Simulation summary

[r2SCAN+U] O₈P₂V₃ (space group P4₃32, cubic): total magnetic moment per formula unit = 0.00 μB
[HSE03] BaLaCo2O5 (space group P4/mmm) (remark: another spin order may be lower): total magnetic moment per formula unit = 6.91 μB
[DFT (r2SCAN)] VZn₃ (space group P6₃/mmc, hexagonal) (remark: another spin order may be lower): total magnetic moment per formula unit = 1.20 μB
[HSE06+D3] Cl₆HfLi₂ (space group R3̄, rhombohedral): total magnetic moment per formula unit = 0.00 μB
[r2SCAN+rVV10] Rb2Se5 (space group C2/m): total magnetic moment per formula unit = 0.00 μB
[DFT (r2SCAN)] HfO₄Pb (space group Cmmm, orthorhombic): total magnetic moment per formula unit = 0.00 μB
[hybrid DFT (HSE06)] Ba2SrWO6 (space group R-3): total magnetic moment per formula unit = 0.00 μB
[DFT (PBE)] BC₂CsO₆ (space group C2, monoclinic): total magnetic moment per formula unit = 0.00 μB